compound, symmetry, theory, result
strontium subnitride, R-3m, rev-vdW-DF2, "volume of the unit cell (hexagonal axes, 9 atoms) 260.0 Å³; volume per atom 28.89 Å³"
bcc lithium, -, vdW-DF2, volume of the conventional unit cell (2 atoms) 39.06 Å³; volume per atom 19.53 Å³
CoRhSi4, I422, r2SCAN, cell volume 156.4 Å³; number of atoms in the cell 12; volume per atom 13.04 Å³
Ta2NbSbO10, Pm, PET-OMAD-S (machine-learned potential), volume of the unit cell (14 atoms) 193.4 Å³
In2AlGaSe4, P1, SevenNet-l3i5 (machine-learned potential), cell volume (8 atoms) 225.1 Å³
Sc3ZrAs2, P-4m2, LDA, volume of the unit cell (6 atoms) 112.7 Å³; volume per atom 18.79 Å³
LuCdGe, P6_3mc, PET-MAD-S 1.6 (machine-learned potential), cell volume V 123.9 Å³; number of formula units Z 2
TiHfTaSe6, P3m1, BEEF-vdW, unit cell volume (9 atoms) 225.8 Å³
Pb2ZrTiO6, I4/m, PBE, unit-cell volume 271.8 Å³; number of atoms in the cell 20; volume per atom 13.59 Å³
Y4Al3GaO12, P-1, r2SCAN, conventional cell volume (20 atoms) 207.7 Å³
CdIn2Se4, I-42m, r2SCAN+rVV10, unit cell volume (14 atoms) 397.2 Å³
Pr3Nb2N6, I4/mmm, r2SCAN, volume of the conventional unit cell 328.5 Å³; number of atoms in the cell 22
SrZrTe6, Amm2, PBE+D3(BJ), unit cell volume 464.1 Å³; number of formula units Z 2
Ba2Mn2Sb2O, P6_3/mmc, r2SCAN+rVV10, unit cell volume (14 atoms) 379.8 Å³
HgTiSe2, P-3m1, r2SCAN+rVV10, unit cell volume (Z = 1) 97.52 Å³
Mn3Co6Sn2As, P-3m1, r2SCAN, cell volume 152.2 Å³; number of formula units Z 1
RbMn2ScS4, Cmme, r2SCAN+rVV10, conventional cell volume (Z = 4) 886.4 Å³; volume per atom 27.70 Å³
Ba8Mn13Pd3O40, P-1, r2SCAN+U, volume of the unit cell 832.6 Å³; number of atoms in the cell 64; volume per atom 13.01 Å³
Ba7FeBi2O2, I4/mmm, PBEsol, cell volume 796.0 Å³; number of formula units Z 2
β-cesium chloride, -, MS2, cell volume V 342.3 Å³; number of atoms in the cell 8
lanthanum aluminate, P3m1, PBEsol, unit-cell volume 187.0 Å³; number of atoms in the cell 15
AcSBr, R-3m, r2SCAN+rVV10, volume of the unit cell (hexagonal axes) 568.6 Å³; number of atoms in the cell 18
NbMo, P2/m, MACE-MPA-0 (machine-learned potential), cell volume V (6 atoms) 101.3 Å³
TlCuZrF7, Cmcm, r2SCAN+U, cell volume V (Z = 4) 589.2 Å³